{"compound": "LiGeTe2", "space_group": "P-1", "method": "DD-r2SCANH with spin-orbit coupling", "DD-r²SCANH direct–fundamental gap difference Eg,dir − Eg [eV]": 0.28}
{"compound": "monoclinic ThPo2I2", "space_group": "C2/m", "method": "r2SCAN+rVV10", "formation energy per atom [eV per atom]": -1.05}
{"compound": "rhombohedral Th2CN", "space_group": "R-3m", "method": "r2SCAN", "magnetic moment per atom [μ_B/atom]": 0.00}
{"compound": "orthorhombic In4S3", "space_group": "Pnnm", "system": "at 300 K", "method": "r2SCAN+rVV10", "cubic-to-harmonic force ratio in percent at classical thermal displacements": 22, "percentage share of four-phonon interactions in the scattering of heat-conducting phonons": 17, "coherence contribution to lattice thermal conductivity in percent": 18}
{"compound": "1T-PdSe2", "space_group": "P-3m1", "system": "+1.5% shear strain between [0001] and [1-100]", "method": "LDA", "min. optical phonon freq. at Γ (imag. as negative) [1/cm]": 117.0}
{"compound": "trigonal PbGeTeO6", "space_group": "P312", "system": "vanadium at the Te position, 1 in 6", "method": "r2SCAN+rVV10+SOC", "ΔE_sub [eV]": -3.13}
{"compound": "tetragonal YZnIn2", "space_group": "P4/mmm", "method": "r2SCAN", "bulk elastic modulus [GPa]": 67}
{"compound": "tetragonal MgCrB4", "space_group": "I-4m2", "method": "r2SCAN", "(ρλ)_max (worst transport axis) [×10⁻¹⁶ Ω m²]": 87.0}
{"compound": "trigonal BaCr(PO4)2", "space_group": "P-3", "method": "r2SCAN+U", "electron density-of-states effective mass [m_e]": 1.6, "conduction-band effective DOS at 300 K [per cm³]": 5.1e+19, "energy offset of the next same-spin conduction band [eV]": 3.02, "separation between the spin-up and spin-down conduction band minima [eV]": 1.97, "hole effective mass [m_e]": 5.2, "mh* (DOS) [m_e]": 7.7}
{"compound": "orthorhombic Mg2CdSb2", "space_group": "Ibca", "method": "r2SCAN", "formation energy per atom [eV per atom]": -0.36}
{"compound": "triclinic Ba2Mo2O4(OH)F7", "space_group": "P1", "method": "r2SCAN", "self-trapped hole level depth [eV]": 3.45, "EST(h⁺) [eV]": 1.39}
{"compound": "monoclinic RbPu4O12", "space_group": "C2/m", "method": "r2SCAN", "net spin magnetisation including spin-orbit coupling [μB per formula unit]": 8.43}
{"compound": "monoclinic C14H8S4", "space_group": "Cc", "method": "r2SCAN+rVV10", "∂Eg/∂p [meV/GPa]": -59.0, "calculated derivative of the band gap with respect to ln V [eV]": 0.64, "calculated dE_g^dir/d ln V [eV]": 0.66, "bulk modulus of elasticity [GPa]": 10.9}
{"compound": "MgHf4InN2", "space_group": "P-6m2", "method": "PBEsol", "bulk elastic modulus [GPa]": 135}
{"compound": "Ti3Rh", "space_group": "Pm-3n", "method": "r2SCAN", "EFG tensor eigenvalue Vzz for Ti [×10²¹ V/m²]": 5.55, "electric field gradient asymmetry η at the titanium nucleus": 0.03, "Ti quadrupolar coupling magnitude [MHz]": 33.1, "highest-frequency Ti NQR line [MHz]": 7.10, "EFG tensor eigenvalue Vzz for Rh [×10²¹ V/m²]": -0.38, "electric field gradient asymmetry η at the rhodium nucleus": 0.60}
{"compound": "Ta2Se/O-terminated diamond (001) Schottky contact", "method": "r2SCAN", "γ_int [J m⁻²]": -4.03}
{"compound": "trigonal K2TcF6", "space_group": "P-3m1", "method": "r2SCAN", "remark": "without LO-TO splitting", "highest-frequency Γ mode without LO–TO splitting [1/cm]": 604}
{"compound": "monoclinic CaGdAgS3", "space_group": "C2/m", "method": "r2SCAN", "electron effective mass along the b axis [m_e]": 0.34, "electron effective mass along c [m_e]": 0.37, "effective electron mass along a* [m_e]": 1.3}
{"compound": "cubic Y3In5O12", "space_group": "Ia-3d", "system": "at 300 K", "method": "r2SCAN", "median mean free path of heat-carrying phonons [nm]": 30, "median vg (heat carriers) [km/s]": 2.7, "median relaxation time of heat-carrying phonons [ps]": 9.5}
{"compound": "orthorhombic SrAlB3O7", "space_group": "Cmme", "method": "r2SCAN", "bulk elastic modulus [GPa]": 198}
{"compound": "monoclinic Mn2RhAu6", "space_group": "C2/m", "method": "r2SCAN", "magnetic moment per atom [μ_B/atom]": 0.00}
{"compound": "orthorhombic AgPdSn", "space_group": "Amm2", "system": "on the lattice of AgInSn", "method": "HISS", "DOS near EF (about ±0.2 eV) [states/eV per atom]": 0.335, "average Fermi velocity [10⁵ m/s]": 8.889}
{"compound": "rhombohedral TlCu2InCl6", "space_group": "R-3", "method": "r2SCAN", "average electron effective mass [m_e]": 0.48}
{"compound": "triclinic C10H22O2Sn", "space_group": "P-1", "method": "r2SCAN+rVV10", "Sn 5s orbital occupancy per atom": 1.7, "DOS-weighted average of E − E_VBM over occupied Sn 5s states [eV]": -4.08, "Sn 5p orbital occupancy per atom": 1.2, "DOS-weighted average of E − E_VBM over occupied Sn 5p states [eV]": -2.88, "H 1s orbital occupancy per atom": 0.6, "DOS-weighted average of E − E_VBM over occupied H 1s states [eV]": -4.99}
{"compound": "hexagonal W3MoSe8", "space_group": "P-6m2", "system": "at 600 K", "method": "r2SCAN+rVV10", "upper cut-off frequency enclosing 50% of the integrated spectral thermal conductivity κ(ω) [1/cm]": 70, "upper cut-off frequency enclosing 90% of the integrated spectral thermal conductivity κ(ω) [1/cm]": 114}
{"compound": "cubic NiAl (111) on rhombohedral RbSmO2 (0001)", "method": "r2SCAN+rVV10", "remark": "this method failed a lab check: work of separation", "interfacial work of separation [J m⁻²]": 0.38}
{"compound": "orthorhombic Ca2Sn", "method": "HSE06 with spin–orbit coupling", "300 K thermoelectric power (TEP) without doping [uV/K]": -69, "600 K thermoelectric power (TEP) without doping [uV/K]": -53, "900 K thermoelectric power (TEP) without doping [uV/K]": -54}
{"compound": "triclinic AlVO4", "space_group": "P-1", "system": "interstitial Al (Al(i))", "method": "r2SCAN with HSE06 band edges", "unpaired-spin count for q = +3": 0.00, "unpaired-spin count for q = +2": 1, "unpaired-spin count for q = +1": 2, "unpaired-spin count for q = 0": 1}
{"compound": "monoclinic Y4BiTe2Se", "space_group": "P2/m", "method": "r2SCAN+rVV10", "rigidity modulus [GPa]": 36.2, "modulus of elasticity [GPa]": 92.3, "Poisson ratio": 0.28, "theoretical density [g/cm^3]": 6.61, "bulk modulus of elasticity [GPa]": 68.5, "AU": 2.1}
{"compound": "cubic Ga3AlSb4", "space_group": "P-43m", "system": "interstitial H (H(i))", "method": "r2SCAN+rVV10 with HSE06 band edges", "(−/+) defect level above the top of the valence band [eV]": 0.40, "(−/+) defect level below the bottom of the conduction band [eV]": 0.66}
{"compound": "tetrataenite (NiFe)", "system": "+1.5% uniaxial strain along [100]", "method": "MACE-MPA-0 (machine-learned potential)", "elastic strain energy [meV per atom]": 1.923, "uniaxial stress (tension positive) [GPa]": 3.514}
{"compound": "tetragonal SrAu2O4", "space_group": "I4_1/a", "system": "at 600 K", "method": "r2SCAN", "upper cut-off frequency enclosing 50% of the integrated spectral thermal conductivity κ(ω) [1/cm]": 55, "upper cut-off frequency enclosing 90% of the integrated spectral thermal conductivity κ(ω) [1/cm]": 122}